First-principles data

With PBEsol+D3, we obtain for rock salt sodium fluoride (space group Fm-3m, no. 225) a cell volume V (8 atoms) of 97.47 Å³ and a volume per atom of 12.18 Å³.